DFT results

According to rMS-RPBEl, Fr2SnCl4 (space group I4/mmm, tetragonal) has a unit cell volume of 599.3 Å³ and a number of atoms in the cell of 14.
At the r²SCAN level, La3Au3As4 (space group I-43d, cubic) shows a unit cell volume of 950.8 Å³ and a number of formula units Z of 4.
At the GGA-PBEsol level, La3Hg13 (space group Amm2) shows a unit cell volume (32 atoms) of 790.7 Å³.
According to SevenNet-0 (machine-learned potential), Li3Hg2In3Se8 (space group P-4, tetragonal) has a unit cell volume (Z = 1) of 448.0 Å³.
According to r²SCAN, ScAl3Te6 (space group R3, rhombohedral) has a unit cell volume (hexagonal axes, Z = 3) of 844.2 Å³.
At the GGA-PBEsol level, SrCdO2 (space group P4/mmm, tetragonal) shows a unit cell volume of 62.34 Å³ and a number of formula units Z of 1.
At the r²SCAN level, BaV2O5(SeO3) (space group Pnma, orthorhombic) shows a unit cell volume of 680.2 Å³ and a number of atoms in the cell of 48.
At the r2SCAN+rVV10 level, Rb2LiTiSb2 (space group Ibam) shows a unit cell volume (24 atoms) of 774.7 Å³.
According to SCAN, CdAl2Te4 (space group Fd-3m, cubic) has a unit cell volume of 1633 Å³ and a number of atoms in the cell of 56.
At the GGA-PBEsol level, Ta2NbV3N6 (space group P-6, hexagonal) shows a unit cell volume (Z = 1) of 123.9 Å³.
At the r²SCAN level, ScAl7O12 (space group R-3) shows a unit cell volume (hexagonal axes) of 1066 Å³, a number of formula units Z of 6 and a volume per atom of 8.880 Å³.
According to PET-OMat-S (machine-learned potential), Ga2AlB2Sb5 (space group R3m) has a unit cell volume (hexagonal axes, 30 atoms) of 754.3 Å³.
At the PET-MAD-S 1.6 (machine-learned potential) level, Ti2WAl3 (space group Cmmm, orthorhombic) shows a unit cell volume (Z = 2) of 188.2 Å³ and a volume per atom of 15.68 Å³.
At the GFN1-xTB (tight binding) level, wurtzite copper monobromide shows a unit cell volume of 98.12 Å³, a number of atoms in the cell of 4 and a volume per atom of 24.53 Å³.
According to r2SCAN+U, Pt2TiO6 (space group P4_2/mnm, tetragonal) has a unit cell volume (18 atoms) of 193.7 Å³ and a volume per atom of 10.76 Å³.
At the r2SCAN+rVV10 level, stannite Cu2ZnGeS4 (space group I-42m) shows a unit cell volume (16 atoms) of 292.8 Å³.
At the MACE-MPA-0+D3(BJ) (machine-learned potential) level, tetragonal Ruddlesden-Popper Sr3Hf2O7 shows a unit cell volume of 352.9 Å³ and a number of formula units Z of 2.
At the r2SCAN+D3(BJ) level, GaTeH (space group P1, triclinic) shows a unit cell volume (Z = 2) of 152.8 Å³.
According to LDA, Cs3AuO (space group Pm-3m) has a unit cell volume (Z = 1) of 174.5 Å³ and a volume per atom of 34.90 Å³.
According to GGA-PBE, NiZnInSb (space group P3m1, trigonal) has a unit cell volume of 79.21 Å³ and a number of formula units Z of 1.
According to PET-MAD-S 1.6 (machine-learned potential), Cs2KIrF6 (space group Fm-3m, cubic) has a unit cell volume of 754.0 Å³ and a number of atoms in the cell of 40.
At the GGA-PBE level, ordered In0.5Ga0.25Al0.25P (space group P3m1, trigonal) shows a unit cell volume (8 atoms) of 189.0 Å³.
According to GGA-PBEsol, Sr2TaSnO6 (space group P4/mmm, tetragonal) has a unit cell volume (10 atoms) of 135.5 Å³.
According to LDA, CaAg5Mg (space group I-4m2) has a unit cell volume of 257.5 Å³, a number of atoms in the cell of 14 and a volume per atom of 18.39 Å³.
At the r²SCAN level, KCaBe4As4 (space group Cmmm, orthorhombic) shows a unit cell volume (Z = 2) of 362.2 Å³ and a volume per atom of 18.11 Å³.
According to r²SCAN, Zr2Ir (space group Pnma, orthorhombic) has a unit cell volume (12 atoms) of 246.4 Å³.
At the PET-MAD-S 1.6 (machine-learned potential) level, La2AlTaO7 (space group Cmmm, orthorhombic) shows a unit cell volume (22 atoms) of 312.7 Å³ and a volume per atom of 14.21 Å³.
According to r²SCAN, Cu2Ge3O8 (space group C2/m) has a unit cell volume of 267.8 Å³ and a number of atoms in the cell of 26.
At the GGA-PBE level, K2NaWF6 (space group Fm-3m, cubic) shows a unit cell volume (Z = 4) of 646.0 Å³.
According to AM05, BaPdSeS (space group P2_1/m, monoclinic) has a unit cell volume (Z = 2) of 212.5 Å³.
According to GGA-PBEsol, Pb2Hg2Se3Te (space group P3m1) has a unit cell volume of 243.6 Å³ and a number of formula units Z of 1.
According to r2SCANh, MgZnS2 (space group Pca21) has a unit cell volume of 674.9 Å³ and a number of formula units Z of 8.